DFT-PBEsol run on NiAs-type magnesium telluride finished: unit cell volume (4 atoms) = 103.1 Å³